Formula	Space group	Functional	Result
LiZn	R-3m	DFT-PBEsol	cell volume V (hexagonal axes) 85.91 Å³; number of formula units Z 3
trigonal NiCo<sub>2</sub>RuGe<sub>2</sub>	P3m1	PET-OMat-S (machine-learned potential)	cell volume V (6 atoms) 73.92 Å³; volume per atom 12.32 Å³
orthorhombic HgCa	Cmcm	DFT-r2SCAN	cell volume V 225.4 Å³; number of formula units Z 4; volume per atom 28.17 Å³
Ba2CoO4	P-3m1	r2SCAN+U	cell volume V (14 atoms) 254.8 Å³
tetragonal PtLi<sub>2</sub>H<sub>4</sub>	I4/mmm	MS2	cell volume V 128.7 Å³; number of atoms in the cell 14; volume per atom 9.196 Å³
rhombohedral GaIn<sub>4</sub>As<sub>4</sub>Sb	R3m	PET-OMat-S (machine-learned potential)	cell volume V (hexagonal axes) 895.3 Å³; number of atoms in the cell 30
trigonal GaAl<sub>3</sub>N<sub>4</sub>	P3m1	PET-MAD-S 1.6 (machine-learned potential)	cell volume V 170.5 Å³; number of formula units Z 2
tetragonal CdBaNaAs	P4/nmm	DFT-HSE06	cell volume V (8 atoms) 246.8 Å³; volume per atom 30.85 Å³
Sr6GeN2	C2/m	DFT-PBEsol	cell volume V 550.7 Å³; number of atoms in the cell 18
LaThRu2	Pmmn	DFT-r2SCAN	cell volume V 181.1 Å³; number of formula units Z 2
monoclinic TaTl<sub>2</sub>KO<sub>4</sub>	Cm	SevenNet-l3i5 (machine-learned potential)	cell volume V (16 atoms) 366.0 Å³
KCoAsO4	R-3	r2SCAN+U	cell volume V (hexagonal axes, Z = 6) 632.5 Å³
Hf2Sn	I4/mmm	DFT (LDA)	cell volume V (Z = 2) 123.2 Å³; volume per atom 20.54 Å³
monoclinic Sn<sub>3</sub>Hf<sub>12</sub>PtO<sub>32</sub>	C2	DFT-r2SCAN	cell volume V 1162 Å³; number of atoms in the cell 96
trigonal Zr<sub>10</sub>Si<sub>7</sub>	P-31m	DFT-r2SCAN	cell volume V 322.0 Å³; number of atoms in the cell 17
Sc2HfInC	P4/mmm	DFT-HSE06	cell volume V (Z = 1) 92.18 Å³
rhombohedral AgGe<sub>3</sub>SbTe<sub>5</sub>	R3m	r2SCAN+rVV10	cell volume V (hexagonal axes) 815.7 Å³; number of formula units Z 3
tetragonal NbGeO<sub>4</sub>	I-4	DFT (LDA)	cell volume V 236.0 Å³; number of formula units Z 2; volume per atom 19.67 Å³
cubic aluminum tantalate	F-43m	DFT-HSE06	cell volume V (Z = 4) 565.3 Å³
rhombohedral AlSiS	R-3m	r2SCAN+rVV10	cell volume V (hexagonal axes) 384.5 Å³; number of atoms in the cell 18
Mg3CdHgSeTe4	Cm	GAM	cell volume V 707.7 Å³; number of formula units Z 2
cubic silver bromide	F-43m	GFN1-xTB (tight binding)	cell volume V (8 atoms) 253.0 Å³
tetragonal Hf<sub>4</sub>Te<sub>3</sub>	I4/mmm	r2SCAN+rVV10	cell volume V (14 atoms) 328.3 Å³; volume per atom 23.45 Å³
In2Ga2As3Sb	Fmm2	DFT-PBEsol	cell volume V 858.8 Å³; number of formula units Z 4